Computed values

orthorhombic BaLaBiBeS5 (P2_12_12_1), magnesium substitutional on lanthanum by r2SCAN+rVV10, against HSE06's band edges → defect's donor level, below the conduction-band bottom 2.08 eV, Mg's acceptor level above the valence-band top 0.68 eV
triclinic MgC20N2F28 (P-1), gallium substitutional on carbon by r2SCAN+rVV10, against HSE06's band edges → defect's donor level, below the conduction-band bottom 4.68 eV, defect's acceptor level, above the valence-band top 3.30 eV, defect's deepest level, from the nearer band edge 1.76 eV, peak of the defect's emission 2.87 eV, defect's classical barrier to capture 4.87 eV
cubic ordered In0.875Ga0.125P (F-43m), aluminum interstitial by a hydrogen-like model (on r2SCAN+rVV10's band mass) (remark: a hydrogen-like estimate) → defect's donor level, below the conduction-band bottom 0.01 eV
pyrite-type MgF2, antimony substitutional on fluorine by r2SCAN, against HSE06's band edges → defect's donor level, below the conduction-band bottom 2.84 eV, defect's acceptor level, above the valence-band top 7.13 eV, defect's deepest level, from the nearer band edge 4.30 eV